Formula & Symmetry & System & Theory & Remark & Result \\
\hline
PtCo$_2$ & I4$_1$/amd, #141 & - & r2SCAN meta-GGA & - & magnetic moment 1.4 μ_B/atom \\
SnSrC & P4/nmm, #129 & - & HSE06 hybrid DFT & - & lowest zone-center optical phonon frequency (negative if imaginary) 72.94 1/cm \\
Mo6CuAl & Pm-3 & - & DFT (PBEsol) & - & incompressibility 248 GPa \\
PdRbHBr$_6$ & P-1, #2 & - & r²SCAN+rVV10 & - & electron band mass 0.78 m_0 \\
Lu(OH)Se & P21/m & - & r²SCAN shifted to the HSE06 gap & - & index of refraction at 589 nm for light polarized perpendicular to the ab-plane 2.24; refractive index n$_b$ at 589 nm 2.29; index of refraction for a-polarized light (589 nm) 2.54 \\
Zr$_5$Sc$_2$O$_{13}$ & R3, #146 & - & r2SCAN meta-GGA & - & highest linear electro-optical (Pockels) coefficient 0.89 pm/V; (n³r)_max 9.59 pm/V; maximum n³r/ε with ε along the applied field 0.28 pm/V \\
GaDyTl$_2$I$_6$ & R3, #146 & - & r²SCAN+rVV10 shifted to the HSE06 gap & - & ordinary-ray index of refraction at a wavelength of 589 nm 2.42; refractive index n in the crystallographic c direction at λ = 589 nm 2.34 \\
cinnabar HgTe & - & (10-10) face, Te-terminated, with Hg beneath & r²SCAN+rVV10 & - & half the trace of the surface stress tensor (tensile positive) 0.2 N/m \\
LaAu2Ge2 & I4/mmm & neutral Au vacancy, 25-atom cell, from the pure elements & PET-OMat-S (machine-learned potential) & - & formation energy E$_f$ 0.6 eV \\
cubic diamond (C) & - & S–N defect pair (SC–NC) & HSE06 hybrid DFT & N_C–S_C(-1) has rearranged away from the named sites; shallow levels aren't counted & lowest stable charge state q$_{min}$ -1 e \\
UBaK$_2$Se$_4$ & P2/m, #10 & - & r²SCAN+rVV10 & - & K 3p orbital occupancy per atom 6.0; occupied K 3p band center relative to the valence band maximum -14.03 eV; Ba 5p orbital occupancy per atom 6.0; occupied Ba 5p band center relative to the valence band maximum -12.74 eV; U 6d orbital occupancy per atom 2.3; U 5f orbital occupancy per atom 2.9 \\
RhLaGe$_2$ & Cmcm, #63 & neutral La vacancy (VLa) & r2SCAN meta-GGA & - & change in total cell magnetization due to one vacancy 0.00 Bohr magnetons \\
WBi$_2$O$_6$ & C2/m, #12 & (2 0 -1) face & r2SCAN meta-GGA & - & γ$_{surf}$ 0.5 J/m^2 \\
Al$_2$In$_2$P$_3$As & R3m, #160 & +3% (0001) biaxial strain & PET-OMAD-S (machine-learned potential) & - & lowest zone-center optical phonon frequency (negative if imaginary) 41.32 1/cm \\
VTa$_5$ & Cmmm, #65 & (0 1 0) face & DFT (PBEsol) & - & WF 4.8 eV \\
Cs2SrPuO6 & Fm-3m & - & r2SCAN meta-GGA & - & E$_{hull}$ 54 meV per atom; cohesive energy of the solid 4.66 eV/atom; ρ 6.29 g/cm³; formation energy per atom including spin-orbit coupling -2.393 eV/atom \\